First-principles data

| formula | space group | case | method | result |
|---|---|---|---|---|
| MgPo | P63mc | - | r2SCAN, harmonic | ratio of the lowest phonon gap's upper edge to its lower by r2SCAN (1 if there is no gap) 2.34; zero-point energy by r2SCAN 25.6 meV per atom; vibrational entropy at 298 K by r2SCAN 86.0 J/(mol K) |
| CsRb2Ag3Sb2 | R3m | element: Rb | r2SCAN, harmonic | ratio of the lowest phonon gap's upper edge to its lower (1 if there is no gap) by r2SCAN 1.31; zero-point energy by r2SCAN 14.0 meV per atom; vibrational entropy at 298 K by r2SCAN 441.6 J/(mol K); mean frequency of Rb's vibrations by r2SCAN 54 cm⁻¹; mean force constant of Rb by r2SCAN 17 N/m; root-mean-square displacement of Rb along one axis at 0 K by r2SCAN 0.0663 Å |